Simulation summary

PBEsol run on Li₄Zn₄AsP₃ (P4̄3m, cubic) finished: unit-cell volume (12 atoms) = 187.7 Å³, volume per atom = 15.64 Å³
r2SCAN run on Na₂CrRh₂Se₆ (C2/m, monoclinic) finished: unit-cell volume (Z = 2) = 484.9 Å³, volume per atom = 22.04 Å³
r²SCAN+U+rVV10 run on MgCo4(TeO3)4Br2 (C2/c) finished: unit-cell volume = 1426 Å³, number of formula units Z = 4
PBEsol run on TiMo2SnSe8 (C2/m) finished: unit-cell volume (Z = 2) = 534.4 Å³
PBE run on AlCu (R3̄m, rhombohedral) finished: unit-cell volume (hexagonal axes) = 83.36 Å³, number of atoms in the cell = 6
r²SCAN+rVV10 run on NaPb₂BiS₄ (P2/m, monoclinic) finished: unit-cell volume = 196.7 Å³, number of formula units Z = 1
PET-OMat-S (machine-learned potential) run on AuSb (P6₃/mmc, hexagonal) finished: unit-cell volume (Z = 2) = 97.37 Å³
PBEsol run on GeSi5 (Pm) finished: unit-cell volume (12 atoms) = 245.3 Å³
HSE06 run on BaSr2LaIn4 (I4/mmm) finished: unit-cell volume = 1098 Å³, number of atoms in the cell = 32
AM05 run on NaLiTaNbS₆ (R3, rhombohedral) finished: unit-cell volume (hexagonal axes) = 629.0 Å³, number of formula units Z = 3, volume per atom = 20.97 Å³
r2SCAN run on SrCdO₂ (Pnma, orthorhombic) finished: unit-cell volume (16 atoms) = 241.8 Å³, volume per atom = 15.11 Å³
HSE06 run on ZnGa₂GeN₄ (I4̄2m, tetragonal) finished: unit-cell volume = 181.6 Å³, number of atoms in the cell = 16
SevenNet-l3i5 (machine-learned potential) run on Mn₃Sn₂S₂ (R3̄m, rhombohedral) finished: unit-cell volume (hexagonal axes, 21 atoms) = 354.0 Å³, volume per atom = 16.86 Å³
r2SCAN run on BaGa2B2O7 (Cmcm) finished: unit-cell volume = 593.8 Å³, number of formula units Z = 4, volume per atom = 12.37 Å³
rVV10 run on K₂ThIBr₅ (Cm, monoclinic) finished: unit-cell volume = 726.2 Å³, number of formula units Z = 2
PBE run on diamond-cubic Ge (Fd-3m) finished: unit-cell volume (8 atoms) = 191.9 Å³